DFT results

r²SCAN predicts that Mg₂Au (#62) has an ε1 at 633 nm of -21 and an ε2 at 633 nm of 13.
r2SCAN+SOC gives NbWMoTe6 (P3m1) (remark: doubtful: it includes the strain energy of another functional's geometry) an enthalpy of formation of -0.28 eV atom⁻¹.
r²SCAN predicts that Fr3NaLi2(BO3)2 (P-1) has a ⟨V_Bader⟩(Fr) of 38.2 Å^3, a ⟨V_Bader⟩(Na) of 9.0 Å^3, a ⟨V_Bader⟩(Li) of 3.1 Å^3, a ⟨V_Bader⟩(B) of 1.7 Å^3 and a ⟨V_Bader⟩(O) of 18.9 Å^3.
r²SCAN predicts that Sc2Pt3In (P-3m1) (remark: metallic, and in good metals electrons carry most of the heat) has a ratio of bulk to shear moduli (K/G) of 4.43, a compressional wave velocity of 3.99 km s⁻¹, a transverse sound velocity of 1.66 km s⁻¹, an average acoustic velocity of 1.88 km s⁻¹, a θ_Debye of 215 K and a κ_min of 0.60 W/m-K.
r²SCAN gives Na₃CrZr₂S₆ (#12) an absolute value of eQV_zz/h at the zirconium nucleus of 11.8 MHz and a highest pure quadrupole resonance frequency of zirconium of 3.44 MHz.
r²SCAN gives ThCr2Si2-type NdCo₂Si₂ a mean Bader charge on neodymium atoms of 1.54 e, a mean Bader charge on cobalt atoms of -0.57 e and a mean Bader charge on silicon atoms of -0.20 e.
r2SCAN+rVV10 shifted to the HSE06 gap gives CsAlP2Se6S (C2) a refractive index at 589 nm approximately along c* of 2.44, a refractive index along the b axis at 589 nm of 2.61 and a RI at 589 nm (vibration direction 7° from a) of 2.73.
r²SCAN predicts that Sr₅AgGa₂ (#140) has an ε2^inter(0.5 eV) of 63, an ε2^inter(0.75 eV) of 38, an ε2^inter(1 eV) of 25, an ε2^inter(1.25 eV) of 18, an ε2^inter(1.5 eV) of 15 and an ε2^inter(2 eV) of 13.
PET-OMAD-S+D3(BJ) (machine-learned potential) predicts that Cs2LiAlCl6 (Fm-3m) (+2.25% biaxial strain in the (111) plane) has a lowest optical-branch frequency at the BZ center (negative for an imaginary mode) of 58.03 cm^-1.
r2SCAN+rVV10 predicts that the Mg(ClO₄)₂·2H₂O(100) surface (#12) (terminated by O over O and 2 H, from the bulk band edges) has a surface IP of 8.44 eV.
r2SCAN+rVV10 predicts that C₁₂H₃₂N₂O₉ (#5) has an energy above the convex hull of 180 meV per atom, a crystal binding energy relative to isolated atoms of 4.13 eV atom⁻¹ and a crystallographic density Dx of 1.35 g cm⁻³.
r2SCAN+D3(BJ) predicts that a freestanding sheet of MoReS₃Te (#31) (layer number N = 1) has a cleavage energy of 0.53 J/m².